Calculated properties

formula  symmetry  case  theory  result
Mn2Au4Pd3  C2/m  on the lattice of Mn2Au4Cu3  r2SCAN  avg. NN distance r_NN 2.730 Å; mean distance d_avg of the 12 nearest atoms from the Pd site 2.766 Å
Mo1 Ni1 O3  R-3  +2% biaxial strain in the (0001) plane, other dimensions held  r2SCAN  avg. NN distance r_NN 1.989 Å; shortest Ni–neighbor distance in the first coordination shell 1.983 Å; maximum first-shell bond length around nickel 2.159 Å
Al1 Au3 In1  P2_1/m  (010) surface, 8.5 Å film  r2SCAN  avg. NN distance r_NN 2.664 Å; film thickness measured between the outermost atomic centers 7.050 Å; minimum nearest-neighbour distance 2.598 Å
Ba2ZnIn  Fm-3m  (110) surface, 8.7 Å film  r2SCAN  avg. NN distance r_NN 3.504 Å; film thickness measured between the outermost atomic centers 5.864 Å; minimum nearest-neighbour distance 3.356 Å
Au4Ag4Sn  I4/mmm  (110) surface, 6.3 Å film  r2SCAN  avg. NN distance r_NN 2.864 Å; film thickness measured between the outermost atomic centers 4.229 Å; minimum nearest-neighbour distance 2.804 Å
Mo3 Si8 Ti1  Pm  on the lattice of TiMo3Ge8  r2SCAN  avg. NN distance r_NN 2.582 Å; average distance from the Si site to its first coordination shell 2.694 Å
lanthanum aluminium oxide  Pm-3m  on the lattice of LaGaO3  r2SCAN  avg. NN distance r_NN 2.102 Å; mean distance d_avg of the 6 nearest atoms from the Al site 1.941 Å
Au3 Hf2  -  film with its surfaces parallel to the (110) planes, about 7 Å thick, with Cu for the outermost Au  PBEsol  avg. NN distance r_NN 2.774 Å; out-of-plane distance between the outermost atoms 4.762 Å; substituent–host NN distance in the slab 2.755 Å